First-principles data

Crystal, Symmetry, Theory, Result
stishovite (SiO2), "P42/mnm, No. 136", B3LYP, volume of the unit cell 47.46 Å³; number of atoms in the cell 6
rhombohedral TiWN2, "R-3m, No. 166", PET-OMat-S (machine-learned potential), cell volume V (hexagonal axes) 119.4 Å³; number of atoms in the cell 12; volume per atom 9.950 Å³
monoclinic Cu4SiGeTe6, "Cm, No. 8", hybrid DFT (HSE06), unit cell volume (24 atoms) 640.6 Å³
tetragonal TiCuAl2, "P4/mmm, No. 123", DFT-LDA, cell volume V (Z = 1) 55.45 Å³
trigonal CsSrBiBr6, "P312, No. 149", CAM-B3LYP, cell volume V 420.8 Å³; number of formula units Z 1; volume per atom 46.76 Å³
orthorhombic SrCa2CdO4, "Cmmm, No. 65", DFT (r2SCAN), unit-cell volume 229.9 Å³; number of atoms in the cell 16; volume per atom 14.37 Å³
zincblende SnGe, -, PET-OMat-S (machine-learned potential), volume of the unit cell 240.0 Å³; number of formula units Z 4
Pt2Te, P63/mmc, hybrid DFT (HSE06), cell volume (6 atoms) 115.6 Å³; volume per atom 19.26 Å³
tetragonal Hf4FeP, "P4/mcc, No. 124", DFT (PBE), volume of the conventional unit cell 217.9 Å³; number of formula units Z 2; volume per atom 18.16 Å³
RaBaSe2, R-3m, SOGGA, "unit cell volume (hexagonal axes, 12 atoms) 436.3 Å³"
tetragonal Zr2Zn, "I4/mmm, No. 139", PET-MAD-S 1.6 (machine-learned potential), cell volume (6 atoms) 122.2 Å³; volume per atom 20.37 Å³
TaTi2N3, P31m, DFT (PBEsol), unit-cell volume (Z = 2) 146.7 Å³; volume per atom 12.23 Å³